- La3Pt5Si (Imma): r2SCAN permittivity at 633 nm (ε1) 2.0, permittivity at 633 nm (ε2) 19
- Ti3CoZn2 (P4/mmm): r2SCAN permittivity at 633 nm (ε1) 6.1, permittivity at 633 nm (ε2) 20
- Heusler MgNi2In (Fm-3m): r2SCAN permittivity at 633 nm (ε1) -4.5, permittivity at 633 nm (ε2) 9.5
- Ba6Ag5Ge (Immm): r2SCAN permittivity at 633 nm (ε1) 1.1, permittivity at 633 nm (ε2) 7.1
- BaLa2Ag2Sn2 (R-3m): r2SCAN permittivity at 633 nm (ε1) 6.9, permittivity at 633 nm (ε2) 27
- Sr2GaSbAs (P21/m): r2SCAN+rVV10 permittivity at 633 nm (ε1) 6.3, permittivity at 633 nm (ε2) 5.6
- Sr2Pt4CuSb3 (P-4m2): r2SCAN permittivity at 633 nm (ε1) -2.6, permittivity at 633 nm (ε2) 14
- Sc2Pt4AlSi (Amm2): r2SCAN permittivity at 633 nm (ε1) 8.7, permittivity at 633 nm (ε2) 21
- BaSrIr2N2 (P-4m2): r2SCAN permittivity at 633 nm (ε1) -2.3, permittivity at 633 nm (ε2) 4.5
- Sc2SnO2 (I4/mmm): r2SCAN permittivity at 633 nm (ε1) 2.9, permittivity at 633 nm (ε2) 5.0
- SrAu5 (F-43m): r2SCAN permittivity at 633 nm (ε1) -7.2, permittivity at 633 nm (ε2) 18
- YCoAl4 (Cmcm): r2SCAN permittivity at 633 nm (ε1) 1.4, permittivity at 633 nm (ε2) 20